Calculated properties

| Crystal | Space group | System | Functional | Remark | Result | experimental value |
|---|---|---|---|---|---|---|
| NbNi8 | I4/mmm | - | PBEsol | - | lowest zone-center optical phonon frequency (negative if imaginary) 167.1 1/cm | - |
| skippenite (Bi2Se2Te) | R-3m | at 6 GPa | rev-vdW-DF2 | - | lowest zone-center optical phonon frequency (negative if imaginary) 54.48 1/cm; lattice thermal conductivity (κxx + κyy + κzz)/3 at 300 K 4.036 W/m·K; lattice thermal conductivity κ⊥ (normal to c) at 300 K 3.912 W/m·K; κL along the c axis at 300 K 4.283 W/m·K; average lattice thermal conductivity of the isotopically pure crystal at 300 K 4.074 W/m·K | Bi2Se2Te (R-3m): thermal conductivity 1.45 W/(m K) (n-type, conductivity 8.3e4 S/m) |
| beta-molybdenum monoboride | Cmcm | +1.6% biaxial strain in the (001) plane | r2SCAN | - | lowest zone-center optical phonon frequency (negative if imaginary) 176.7 1/cm | - |
| Sr2CuInO3S | P4/nmm | - | r²SCAN+D3(BJ)-ATM | - | lowest zone-center optical phonon frequency (negative if imaginary) -27.59 1/cm | - |
| GeW | P2_13 | - | HSEsol | - | lowest zone-center optical phonon frequency (negative if imaginary) 57.58 1/cm | - |
| SrLa3Zn2 | P4/mmm | - | PBEsol | - | lowest zone-center optical phonon frequency (negative if imaginary) 52.29 1/cm | - |
| MnRe3Ga4Si4 | I4mm | - | PET-MAD-S 1.6 (machine-learned potential) | - | lowest zone-center optical phonon frequency (negative if imaginary) 102.8 1/cm | - |
| Na2GeClBr3 | Immm | - | MACE-MPA-0 (machine-learned potential) | - | lowest zone-center optical phonon frequency (negative if imaginary) -86.12 1/cm | - |
| CaF6Re | R-3 | - | PBEsol | doubtful: this method may have relaxed the cell to another structure than the given one | lowest zone-center optical phonon frequency (negative if imaginary) 25.98 1/cm | - |
| MoNi | Pmma | on the lattice of MoIr | HSEsol | - | lowest zone-center optical phonon frequency (negative if imaginary) 29.87 1/cm | - |
| In2Ga4NP4As | P1 | -1% biaxial strain in the (100) plane | PET-OMAD-S+D3(BJ) (machine-learned potential) | - | lowest zone-center optical phonon frequency (negative if imaginary) 52.07 1/cm | - |
| Ba4LiZn | P4/mmm | - | PBEsol | - | lowest zone-center optical phonon frequency (negative if imaginary) 29.62 1/cm; phonon-limited in-plane resistivity ρab at 300 K 58.67 μΩ-cm; c-axis resistivity due to electron-phonon scattering at 300 K 183.5 μΩ-cm; electron-phonon coupling strength λ 0.481; mean free path of electrons at 300 K 3.697 nm | - |
| BrCs2N3 | P4/mbm | - | SevenNet-0 (machine-learned potential) | - | lowest zone-center optical phonon frequency (negative if imaginary) 32.05 1/cm | - |
| AgEuSn3 | I4mm | - | r2SCAN | - | lowest zone-center optical phonon frequency (negative if imaginary) 35.12 1/cm | - |
| S5SeZr3 | R3 | - | HSE06+D3 | - | lowest zone-center optical phonon frequency (negative if imaginary) 65.62 1/cm | - |
| Al3In5N8 | Cm | - | r2SCAN | - | lowest zone-center optical phonon frequency (negative if imaginary) 72.08 1/cm | - |
| BaZnIn3 | I4mm | - | r2SCAN | - | lowest zone-center optical phonon frequency (negative if imaginary) 52.59 1/cm | - |
| Cd3HgS2Se2 | R3m | - | r2SCAN | - | lowest zone-center optical phonon frequency (negative if imaginary) 22.84 1/cm | - |
| Mg2OS | Cmmm | +3.6% shear strain between [010] and [100] | r2SCAN | - | lowest zone-center optical phonon frequency (negative if imaginary) 63.74 1/cm; average electronic part of the relative permittivity 3.425; direction-averaged n(0) 1.851 | - |
| CuF3 (copper trifluoride) | R-3c | +1.2% biaxial strain in the (10-10) plane | WC | doubtful: the pseudopotential, basis or grid may have caused an error | lowest zone-center optical phonon frequency (negative if imaginary) 155.5 1/cm | - |
| K4P2PdS8 | P-1 | - | HSE06 | - | lowest zone-center optical phonon frequency (negative if imaginary) 42.78 1/cm | - |
| ZnTl2SnAs4 | I-42m | on the lattice of ZnIn2SnAs4 | PET-OMat-S (machine-learned potential) | - | lowest zone-center optical phonon frequency (negative if imaginary) 30.00 1/cm | - |
| Pt2S7Sn2Te | Cm | - | r2SCAN | - | lowest zone-center optical phonon frequency (negative if imaginary) 71.24 1/cm | - |
| BiIn4 | P-3m1 | - | r2SCAN | - | lowest zone-center optical phonon frequency (negative if imaginary) 15.10 1/cm | - |